Computed values

orthorhombic Cs2Te (Pnma) | r2SCAN+rVV10 | energy above the hull (EAH): 0.0 meV atom⁻¹ | atomisation energy per atom: 2.61 eV per atom | calculated density: 4.48 g/cc | energy of formation including the spin-orbit interaction: -1.255 eV per atom [measured: density 4.3 g/cm³ (pycnometric), formation enthalpy -361.42 kJ/mol, or -1.2486 eV/atom (solution calorimetry)]
SrCdPF (P4/nmm) | r²SCAN | energy above the hull (EAH): 39 meV atom⁻¹ | atomisation energy per atom: 3.80 eV per atom | calculated density: 5.13 g/cc
orthorhombic Ba3CaCuSi6O17 (Ama2) | r²SCAN | energy above the hull (EAH): 9 meV atom⁻¹ | atomisation energy per atom: 6.18 eV per atom | calculated density: 3.86 g/cc
monoclinic P2TeS8 (C2/m) | r2SCAN+rVV10 | energy above the hull (EAH): 87 meV atom⁻¹ | atomisation energy per atom: 3.17 eV per atom | calculated density: 2.56 g/cc | energy of formation including the spin-orbit interaction: -0.052 eV per atom
tetragonal Cs2SnBr2F4 (I4/mmm) | r2SCAN+rVV10 | energy above the hull (EAH): 45 meV atom⁻¹ | atomisation energy per atom: 3.77 eV per atom | calculated density: 4.65 g/cc | energy of formation including the spin-orbit interaction: -2.485 eV per atom
C10H18Cl4CoN2O2 (P-1) | r2SCAN+rVV10 | energy above the hull (EAH): 138 meV atom⁻¹ | atomisation energy per atom: 4.32 eV per atom | calculated density: 1.71 g/cc
SnGe(PO4)2 (C2/m) | r²SCAN | energy above the hull (EAH): 37 meV atom⁻¹ | atomisation energy per atom: 5.11 eV per atom | calculated density: 4.31 g/cc | energy of formation including the spin-orbit interaction: -2.052 eV per atom
rhombohedral ordered LiMg0.5Zn0.5Cl3 (R3) | r²SCAN | energy above the hull (EAH): 43 meV atom⁻¹ | atomisation energy per atom: 3.26 eV per atom | calculated density: 2.69 g/cc
trigonal CsLiZrBr6 (P-31c) | r2SCAN+rVV10 | energy above the hull (EAH): 65 meV atom⁻¹ | atomisation energy per atom: 3.65 eV per atom | calculated density: 3.55 g/cc
monoclinic Li3MnCr2S6 (C2/m) | r²SCAN | energy above the hull (EAH): 24 meV atom⁻¹ | atomisation energy per atom: 3.95 eV per atom | calculated density: 3.20 g/cc
hexagonal SrSnSi3O9 (P-6c2) | r²SCAN | energy above the hull (EAH): 0.0 meV atom⁻¹ | atomisation energy per atom: 6.06 eV per atom | calculated density: 3.85 g/cc | energy of formation including the spin-orbit interaction: -2.871 eV per atom
Sr3P2O2S6 (P-3m1) | r²SCAN | energy above the hull (EAH): 53 meV atom⁻¹ | atomisation energy per atom: 4.54 eV per atom | calculated density: 3.10 g/cc
trigonal ordered LiI0.8Br0.2 (P3m1) | r2SCAN+rVV10 | energy above the hull (EAH): 10 meV atom⁻¹ | atomisation energy per atom: 2.97 eV per atom | calculated density: 3.38 g/cc | energy of formation including the spin-orbit interaction: -1.416 eV per atom
β-Gd2B4O9 | r²SCAN | energy above the hull (EAH): 0.0 meV atom⁻¹ | atomisation energy per atom: 6.96 eV per atom | calculated density: 5.87 g/cc
triclinic C5H16N2O11S2U (P-1) | r2SCAN+rVV10 | energy above the hull (EAH): 111 meV atom⁻¹ | atomisation energy per atom: 4.46 eV per atom | calculated density: 2.99 g/cc | energy of formation including the spin-orbit interaction: -0.974 eV per atom
rhombohedral Cs3Au3As2 (R-3m) | r2SCAN+rVV10 | energy above the hull (EAH): 0.0 meV atom⁻¹ | atomisation energy per atom: 3.08 eV per atom | calculated density: 7.32 g/cc | energy of formation including the spin-orbit interaction: -0.582 eV per atom